- SrMg$_{2}$PtGa (I4mm): r²SCAN unit cell volume 229.6 Å³, number of formula units Z 2
- Li3Pm2TbSe6 (C2/m): r²SCAN volume of the unit cell 580.1 Å³, number of atoms in the cell 24
- In$_{3}$AlGa$_{3}$SbAs$_{6}$ (Cm): r²SCAN unit cell volume (Z = 2) 725.3 Å³
- NiAl$_{2}$ (Fm$\bar{3}$m): GGA-PBEsol volume of the conventional unit cell (Z = 4) 178.4 Å³
- beta-MoB2 (R-3m): GGA-PBEsol cell volume V (hexagonal axes, Z = 6) 162.2 Å³
- Zr3N2 (R-3c): r²SCAN unit cell volume (hexagonal axes) 434.3 Å³, number of atoms in the cell 30
- Nb$_{3}$Ga$_{2}$ (P4/mbm): r²SCAN conventional cell volume (Z = 2) 167.4 Å³
- Zr$_{2}$MoMn$_{2}$Fe (Cmcm): r²SCAN unit cell volume 391.4 Å³, number of atoms in the cell 24
- SrGeV$_{2}$O$_{8}$ (C2/c): r²SCAN unit cell volume 659.0 Å³, number of formula units Z 4
- Ti$_{3}$WRu$_{4}$ (Pmmm): HSE volume of the unit cell (8 atoms) 114.7 Å³
- MgS (magnesium sulfide) (P6$_{3}$mc): PET-OMat-S (machine-learned potential) unit-cell volume 277.2 Å³, number of atoms in the cell 12, volume per atom 23.10 Å³
- ordered ZnS$_{0.25}$Se$_{0.75}$ (I$\bar{4}$2m): GGA-PBEsol volume of the unit cell (16 atoms) 345.1 Å³
- LiSbOSe (R3m): GGA-PBEsol volume of the conventional unit cell (hexagonal axes) 203.0 Å³, number of atoms in the cell 12
- Sr$_{2}$RuGa$_{2}$ (C2/m): r²SCAN unit cell volume 516.0 Å³, number of formula units Z 4, volume per atom 25.80 Å³
- Na$_{4}$HgF$_{7}$ (Cm): r²SCAN unit cell volume (24 atoms) 327.4 Å³
- BaPd (Fm$\bar{3}$m): r2SCAN+rVV10 cell volume V 259.1 Å³, number of atoms in the cell 8
- MnCo4Ni4 (I4/mmm): PET-OMat-S (machine-learned potential) unit cell volume (18 atoms) 198.5 Å³
- Ca6SnSiO2 (Fm-3m): HSE cell volume (40 atoms) 868.8 Å³
- Sn$_{2}$GeSiO$_{8}$ (C2/m): LDA cell volume V 243.2 Å³, number of formula units Z 2
- Ba$_{2}$Au$_{6}$Tl$_{5}$Pb (Pm): r²SCAN unit cell volume (14 atoms) 372.7 Å³, volume per atom 26.62 Å³
- Co$_{3}$Ni$_{2}$Ge$_{3}$B (P6$_{3}$/mcm): r²SCAN volume of the conventional unit cell (Z = 2) 202.0 Å³
- LuPd2Au (P42/mmc): r²SCAN unit-cell volume 137.4 Å³, number of formula units Z 2
- Zr$_{3}$S$_{2}$Se$_{4}$ (R3): rVV10 unit-cell volume (hexagonal axes, Z = 3) 677.9 Å³
- NbRu5 (P-62m): HSE cell volume V 83.52 Å³, number of formula units Z 1